DFT results

We ran PBEsol on Y4InN5 [I4/m] and found that its unit cell volume (Z = 2) is 280.4 Å³.

When InGa2P2As [Cm] is calculated with PBEsol, the conventional cell volume is 270.9 Å³, the number of formula units Z is 2 and the volume per atom is 22.58 Å³.

We ran PET-OMat-S (machine-learned potential) on hafnium titanium nitride (HfTiN2) [P4/mmm] and found that its cell volume (4 atoms) is 43.12 Å³ and its volume per atom is 10.78 Å³.

When HfTaTe [P4/nmm] is calculated with PBE, the unit cell volume is 144.9 Å³, the number of atoms in the cell is 6 and the volume per atom is 24.15 Å³.